Computed values

Compound  Space group  System  Theory  Remark  Result
H4 Mg1 Ni1 Sr1  No. 198  missing Ni atom  r²SCAN with HSE06 band edges  further charges may be stable  transition level above valence band (0/-2) 2.72 eV; transition level below conduction band (0/-2) 0.08 eV
Y3GaO6(110) [Cmc2_1] on InGaN2(110) [Pmc2_1] [wurtzite (10-10)]  -  -  r²SCAN+rVV10  -  work of separation 2.21 J/m²; shortest distance across 1.96 Å; interface dipole -1.09 eV
As1 Ge5 W3  No. 5  -  LDA  -  volume 15 Å³ per atom
CaMgPd2In4  Amm2  -  r2SCAN  -  resistivity times mean free path along worst axis 21.4 ×10⁻¹⁶ Ω m²
YAB (YAl3(BO3)4)  R32  at 300 K  r2SCAN  -  frequency below which heat is carried in 100 nm grains (50%) 145 cm-1; frequency below which heat is carried in 100 nm grains (90%) 328 cm-1
LaYUO6  P-31c  -  r2SCAN  -  volume 16 Å³ per atom
bilayer TaSe3  -  -  r²SCAN+rVV10  -  normal stiffness 64.2 GPa/nm; shear stiffness 16.3 GPa/nm; gap between the layers' outermost nuclei 1.272 Å
O3 Se1 Zn1  No. 62  Co-on-Zn substitution  HSE06  -  transition level above valence band (+1/0) 0.57 eV; transition level below conduction band (+1/0) 4.61 eV; transition level above valence band (0/-1) 4.30 eV; transition level below conduction band (0/-1) 0.87 eV
La2 O5 Sn1  No. 62  hole carriers  HSE06+SOC  The holes are so heavy that they may hop rather than move in bands, which the calculation assumes  Seebeck coefficient at 300 K (doping 1e+18 per cm³) 748 μV/K; Seebeck coefficient at 300 K (doping 1e+19 per cm³) 550 μV/K; Seebeck coefficient at 300 K (doping 1e+20 per cm³) 351 μV/K; Seebeck coefficient at 300 K (doping 1e+21 per cm³) 150 μV/K
Zr3Rh5  Cmcm  -  r2SCAN  -  bulk modulus 196 GPa
Ca4 Hf4 O11  No. 6  -  r2SCAN  signs depend on the cell's orientation  piezoelectric stress coefficient (e31) -0.43 C/m²; piezoelectric stress coefficient (e32) -0.22 C/m²; piezoelectric stress coefficient (e33) -0.54 C/m²; piezoelectric stress coefficient (e35) -0.42 C/m²
C1 N4 Si2  No. 41  -  HSE06  -  calculated least direct gap 5.82 eV
Co3 F4 O2  No. 2  -  r²SCAN+U  -  bulk over shear modulus 2.47; longitudinal sound speed 6.41 km/s; transverse sound speed 3.29 km/s; mean sound speed 3.68 km/s; Debye temperature 493 K; minimum lattice thermal conductivity 1.5 W/(m K)
Th3P4-type Th3Sb4  -  hole carriers  HSE06+SOC  -  Seebeck coefficient at 900 K (doping 1e+18 per cm³) 15 μV/K; Seebeck coefficient at 900 K (doping 1e+19 per cm³) 29 μV/K; Seebeck coefficient at 900 K (doping 1e+20 per cm³) 132 μV/K; Seebeck coefficient at 900 K (doping 1e+21 per cm³) 104 μV/K
Sn1 Sr3 Te4  No. 166  -  r²SCAN+rVV10  -  calculated band gap 1.7 eV
KLi3PbO4  P-1  -  r2SCAN  -  field gradient Vzz (K) 1.70 ×10²¹ V/m²; field gradient's asymmetry (K) 0.24; quadrupole coupling size (K) 2.48 MHz; highest NQR line (K) 1.25 MHz; field gradient Vzz (Pb) -18.5 ×10²¹ V/m²; field gradient's asymmetry (Pb) 0.71